DFT results

We ran DFT (r2SCAN) on tetragonal As1 P2 Sn3 (I4/mmm, tetragonal) and found that its states at the Fermi level per eV per atom of its element (Sn 5s) is 0.14, its states at the Fermi level per eV per atom of its element (Sn 5p) is 0.20, its states at the Fermi level per eV per atom of its element (As 4s) is 0.023, its states at the Fermi level per eV per atom of its element (As 4p) is 0.24 and its states at the Fermi level per eV per atom of its element (P 3p) is 0.25.
When R3m NiS(11-20) on Fm-3m Na2Te(110) is calculated with r2SCAN+rVV10, the shortest distance across is 2.53 Å and the interface dipole is 1.44 eV.